DFT results

With r2SCAN+rVV10, we obtain for PS2 in P21 an E_hull of 98 meV atom⁻¹, a cohesive energy (E_coh) of 3.35 eV per atom and a calculated density of 2.37 g cm⁻³.
With r2SCAN meta-GGA, we obtain for TlCrPuO6 in P-31c a hole effective mass in the ab plane of 1.7 m0 and an effective hole mass along the crystallographic c axis of 6.0 m0.